First-principles data

According to r2SCAN meta-GGA, PV₂ (space group P-62m) has a states at the Fermi level per eV per atom of its element (V 3d) of 0.48 and a states at the Fermi level per eV per atom of its element (P 3p) of 0.048. At the r2SCAN meta-GGA level, AgLaPdSn₂ (space group I-4m2) shows a states at the Fermi level per eV per atom of its element (La 5d) of 0.63, a states at the Fermi level per eV per atom of its element (La 4f) of 0.097, a states at the Fermi level per eV per atom of its element (Pd 4d) of 0.22, a states at the Fermi level per eV per atom of its element (Ag 4d) of 0.060, a states at the Fermi level per eV per atom of its element (Sn 5s) of 0.042 and a states at the Fermi level per eV per atom of its element (Sn 5p) of 0.33. According to r2SCAN meta-GGA, Ga₂Ir₃Mg₂ (space group R-3m) has a states at the Fermi level per eV per atom of its element (Ir 5d) of 0.56, a states at the Fermi level per eV per atom of its element (Ga 4s) of 0.047 and a states at the Fermi level per eV per atom of its element (Ga 4p) of 0.29. According to r2SCAN meta-GGA, BiIn₅Mg₂ (space group Pbam) has a states at the Fermi level per eV per atom of its element (In 5s) of 0.14, a states at the Fermi level per eV per atom of its element (In 5p) of 0.35, a states at the Fermi level per eV per atom of its element (Bi 6s) of 0.041 and a states at the Fermi level per eV per atom of its element (Bi 6p) of 0.48. At the r2SCAN meta-GGA level, GaIn₆Mg₅ (space group Immm) shows a states at the Fermi level per eV per atom of its element (In 5s) of 0.10, a states at the Fermi level per eV per atom of its element (In 5p) of 0.38, a states at the Fermi level per eV per atom of its element (Ga 4s) of 0.15 and a states at the Fermi level per eV per atom of its element (Ga 4p) of 0.31. At the r2SCAN meta-GGA level, CGd₂Sc₂Si₂ (space group I4/mmm) shows a states at the Fermi level per eV per atom of its element (Gd 5d) of 0.14, a states at the Fermi level per eV per atom of its element (Gd 4f) of 0.007, a states at the Fermi level per eV per atom of its element (Sc 3d) of 0.069, a states at the Fermi level per eV per atom of its element (Si 3p) of 0.028 and a states at the Fermi level per eV per atom of its element (C 2p) of 0.020. According to r2SCAN meta-GGA, AgSn₈Sr₄ (space group Pmm2) has a states at the Fermi level per eV per atom of its element (Sr 4d) of 0.42, a states at the Fermi level per eV per atom of its element (Ag 4d) of 0.060, a states at the Fermi level per eV per atom of its element (Sn 5s) of 0.034 and a states at the Fermi level per eV per atom of its element (Sn 5p) of 0.56. At the r2SCAN meta-GGA level, Al₃Ge₄Sm₂ (space group Cmce) shows a states at the Fermi level per eV per atom of its element (Sm 5d) of 0.35, a states at the Fermi level per eV per atom of its element (Al 3p) of 0.10, a states at the Fermi level per eV per atom of its element (Ge 4s) of 0.034 and a states at the Fermi level per eV per atom of its element (Ge 4p) of 0.14.